Computed values

Ge3SiTe4 [Pmn21]
functional: r²SCAN+rVV10
conventional cell volume: 419.2 Å³
number of formula units Z: 2

intermetallic Fe3Al13 [R3c]
functional: DFT-r2SCAN
conventional cell volume (hexagonal axes, 96 atoms): 1370 Å³

intermetallic CaZn2 [Imma]
functional: MACE-MPA-0 (machine-learned potential)
conventional cell volume: 254.7 Å³
number of formula units Z: 4

tetragonal YOCl [P4/nmm]
functional: DFT-PBE
conventional cell volume: 103.2 Å³
number of formula units Z: 2
volume per atom: 17.21 Å³

Sn5Ge2As2Te10 [Cm]
functional: r²SCAN+rVV10
conventional cell volume (Z = 2): 1130 Å³

intermetallic Zr2NiAg [Fm-3m]
functional: DFT-r2SCAN
conventional cell volume: 292.2 Å³
number of formula units Z: 4
volume per atom: 18.26 Å³

VOBr [Pmmn]
functional: r²SCAN+rVV10
conventional cell volume (6 atoms): 107.3 Å³

lithium indium aluminum sulfide Li2InAlS4 [I-4]
functional: DFT-r2SCAN
conventional cell volume: 340.2 Å³
number of formula units Z: 2
volume per atom: 21.26 Å³

libethenite (Cu2PO5H)
functional: DFT-r2SCAN
conventional cell volume: 400.0 Å³
number of atoms in the cell: 36
volume per atom: 11.11 Å³

Mn2NiPtS4O16 [C2/m]
functional: DFT-PBEsol
conventional cell volume (48 atoms): 575.1 Å³

Y2SrB2O7 [R32]
functional: SevenNet-0 (machine-learned potential)
conventional cell volume (hexagonal axes, Z = 3): 674.6 Å³

CuPb2Li2B4O10 [C2/c]
functional: DFT-r2SCAN
conventional cell volume: 917.3 Å³
number of atoms in the cell: 76
volume per atom: 12.07 Å³